hexagonal Pu₃Br₃F₅ [#189] was studied in r²SCAN+U, where its magnetic moment per atom equals 1.5 μ_B/atom.
Within r²SCAN, Ti2AuIn [P4/mmm] is found to have a magnetic moment per atom of 0.0 μ_B/atom.